Simulation summary

Within r²SCAN+rVV10 with HSE06 band edges, a selenium antisite on the zinc site in ordered Mg0.5Zn0.5Se (space group Pmc21) (remark: further charges may be stable) is found to have a zero-phonon line for hole capture in charge state -2 of 1.75 eV, a Franck–Condon shift for hole capture at charge -2 of 0.42 eV, a mean phonon energy E_ph for capture of a hole by the -2 charge state of 20 meV, a classical nonradiative hole-trapping barrier (defect charge -2 before capture) of 1.05 eV, a photoluminescence peak energy for radiative recombination of a valence-band hole with the defect in charge state -2 of 1.33 eV and a luminescence band width at 300 K for capture of a hole by the defect with charge -2 of 0.36 eV.
Nitrogen incorporated on the oxygen sublattice in ordered Sn0.25Ge0.75O2 (space group Immm) (site 4j at 0.5 0 0.31) was studied in r²SCAN with HSE06 band edges, where its zero-phonon line for hole capture in charge state -1 equals 2.28 eV, its Franck–Condon shift for hole capture at charge -1 equals 1.12 eV, its mean phonon energy E_ph for capture of a hole by the -1 charge state equals 58 meV, its Huang–Rhys factor S (lower bound, hole capture, q = -1) equals 19.1, its classical nonradiative hole-trapping barrier (defect charge -1 before capture) equals 0.30 eV and its photoluminescence peak energy for radiative recombination of a valence-band hole with the defect in charge state -1 equals 1.16 eV.